First-principles data

Cu3EuMn4O12 (Im-3, #204) was studied in r2SCAN+U, where its mean Bader charge (Eu) equals 2.03 e, its mean Bader charge (Cu) equals 1.23 e, its mean Bader charge (Mn) equals 1.98 e and its mean Bader charge (O) equals -1.14 e.
N-type conduction in Ag2Bi2O2SSe (P4mm, #99) was studied in HSE06+SOC, where its highest power factor over relaxation time (300 K) equals 2.3 ×10¹⁰ W/(m K² s), its highest power factor over relaxation time (600 K) equals 7.6 ×10¹⁰ W/(m K² s) and its highest power factor over relaxation time (900 K) equals 16 ×10¹⁰ W/(m K² s).
Within r2SCAN meta-GGA, ordered Sn0.25Ge0.1875Si0.5625 (Pm, #6) is found to have a lattice constant a of 7.077 Å, a lattice constant b of 4.077 Å and a lattice constant c of 13.46 Å.
Within r2SCAN shifted to the HSE06 gap, CeN4NpSr2 (P2/m, #10) is found to have a computed onset above band gap of 0.03 eV, an onset of direct absorption at 10 per μm of 1.43 eV, a direct absorption at 589 nm of 12 per μm and an efficiency of an ideal solar cell 0.5 μm thick by direct absorption of 29.7 %.
P5Sc (P2_1/m, #11) was studied in r2SCAN meta-GGA, where its rms displacement along one axis at 298 K (Sc) equals 0.080 Å and its rms displacement along one axis at 298 K (P) equals 0.080 Å.
Within r2SCAN meta-GGA, Pd3Te2 (Cmcm, #63) is found to have a highest phonon frequency of 178 cm-1, a mean phonon frequency of 103 cm-1, a Debye temperature of the mean phonon frequency of 197 K, a widest phonon gap of 0 cm-1, a zero point energy of 19.1 meV/atom and an isochoric specific heat at 298 K of 0.212 J/(g K).
Within r2SCAN meta-GGA, IrLa2Zn3 (Cm, #8) is found to have a shear modulus of 16.5 GPa, a Young's modulus of 46.1 GPa, a Poisson ratio of 0.39, a density of 8.59 g/cm³, a hydrostatic bulk modulus of 70.4 GPa and a universal anisotropy index of 2.8.
Within r2SCAN+rVV10, the Na (100) [Im-3m]/RbCaF3 (100) [Pm-3m] interface, fit 3 (remark: this method failed a lab check: work of separation) is found to have a work of separation of 0.314 J/m².
Within HSE06 hybrid DFT, Ca4PBr5 (C2/m) is found to have a computed least direct gap of 2.91 eV and a computed band gap with spin-orbit coupling of 2.88 eV.
Within r2SCAN meta-GGA, B2CoIr2Sc (Cmmm, #65) is found to have an absorption of a small sphere in water (400 to 700 nm) of 12 μm²/μm³ and an absorption of a small sphere in water (700 to 1350 nm) of 4.2 μm²/μm³.
V3Zn2 (I4/mmm) was studied in r2SCAN meta-GGA, where its density equals 6.87 g/cm³.
Within PET-MAD-S 1.6 (machine-learned potential), Pt3Ta5 (Cmmm, #65) is found to have a volume of 17 Å³/atom.
C7H12Cl3CuNO (P-1) was studied in r2SCAN+rVV10 shifted to the HSE06 gap, where its refractive index at 589 nm (at 46° from a) equals 1.56, its refractive index at 589 nm (at 56° from a) equals 1.81 and its refractive index at 589 nm (at 32° from c) equals 1.84.
L12 AlPt3 was studied in r2SCAN meta-GGA, where its mean Bader charge (Pt) equals -0.72 e and its mean Bader charge (Al) equals 2.17 e.
Na2Cu(NO3)4 (P21/c) was studied in r2SCAN meta-GGA, where its vibrational free energy (50 K) equals 98 meV/atom, its vibrational free energy (100 K) equals 95 meV/atom, its vibrational free energy (200 K) equals 83 meV/atom, its vibrational free energy (298 K) equals 63 meV/atom, its vibrational free energy (600 K) equals -26 meV/atom and its vibrational free energy (1000 K) equals -194 meV/atom.
Within r2SCAN shifted to the HSE06 gap, CsO4SrTa (P2_1/m, #11) is found to have a refractive index at 589 nm (along b) of 1.69, a refractive index at 589 nm (nearly perpendicular to the ab plane) of 1.70 and a refractive index at 589 nm (at 3° from a) of 1.75.
Within HSE06 hybrid DFT, the (110) surface of Y4RuCu3 (P4/mmm) (12.0 Å film) is found to have a density of states within about 0.2 eV of the Fermi level of 0.710 states/eV per atom.
Within r2SCAN+SOC, AuBa4Cu2 (C2/m, #12) is found to have a density of states within about 0.4 eV of the Fermi level of 0.766 states/eV per atom.
FeRuZn6 (Cmcm, #63) (+0.75% shear deformation between [010] and [001]) was studied in HSE06 hybrid DFT, where its density of states within about 0.4 eV of the Fermi level equals 0.159 states/eV per atom and its largest spin moment on one atom equals 2.761 μB.
K2C3O3N3H (Cmcm, #63) was studied in r2SCAN meta-GGA, where its electron Frohlich coupling equals 10.1, its hole Frohlich coupling equals 13.1 and its mean longitudinal polar phonon equals 38 meV.
Sr2MgBiP (Cmc21) was studied in r2SCAN+SOC (remark: The undoped crystal's own electrons and holes change the coefficient by 10 μV/K or more up to 10¹⁸ per cm³ at 900 K, and the second set's often at heavier doping and lower temperature too. Those values hang on the gap, and on giving electrons and holes the same relaxation time. r2SCAN usually makes a gap too narrow. HSE06 gives these bands a gap of 0.95 eV), where its undoped carriers of each sign (600 K) equals 9.2e+15 per cm³ and its undoped carriers of each sign (900 K) equals 2.6e+17 per cm³.
Ca2Hg (Pnma, #62) was studied in r2SCAN meta-GGA, where its volume equals 31 Å³/atom.
Ba4S3 (R-3m, #166) was studied in r2SCAN+rVV10, where its magnetic moment equals 0.1 μB/atom.
Cu2IrNi (P4mm, #99) was studied in DFT-LDA, where its density of states within about 0.2 eV of the Fermi level equals 1.001 states/eV per atom and its mean Fermi velocity equals 2.901 10⁵ m/s.
C6Cd2N6Ru (P-31m, #162) (300 K) was studied in r2SCAN meta-GGA, where its isochoric heat capacity equals 1.90 MJ/(m³ K).
Within r2SCAN meta-GGA, Pd7In2Ga2 (P-1) is found to have a plasma frequency of 4.75 eV, a rms Fermi velocity of 6.29 ×10⁵ m/s, a resistivity times mean free path of 14.6 ×10⁻¹⁶ Ω m², a lowest plasma frequency of 4.04 eV, a highest plasma frequency of 5.31 eV and a resistivity times mean free path along best axis of 12.2 ×10⁻¹⁶ Ω m².
BaLiN2 (Amm2, #38) was studied in r2SCAN meta-GGA, where its formation energy equals -0.4 eV/atom.
the Cu (100) [Fm-3m]/RuAs2 (101) [Pnnm] interface was studied in r2SCAN+rVV10, where its shortest distance across equals 2.32 Å and its interface dipole equals -0.10 eV.
Ca2O7Te2 (Cm, #8) was studied in r2SCAN meta-GGA, where its computed least direct gap with spin-orbit coupling equals 3.66 eV.
Within DFT-LDA, As2Mg (I4_122, #98) (remark: doubtful: it includes the strain energy of another functional's geometry) is found to have a formation energy of -0.3 eV/atom.
Mg3SSe2 (Immm, #71) was studied in r2SCAN meta-GGA, where its rms displacement at 298 K (S, a) equals 0.085 Å, its rms displacement at 298 K (S, b) equals 0.091 Å and its rms displacement at 298 K (S, c) equals 0.085 Å.
Within HSE06+BSE, CFLaO3 (P-62m, #189) (+1.2% shear deformation between [0001] and [11-20]) (remark: doubtful) is found to have a binding energy of the lowest direct exciton of 1.602 eV, an energy of the lowest bright exciton of 5.548 eV and a refractive index at 589 nm with excitons of 1.783.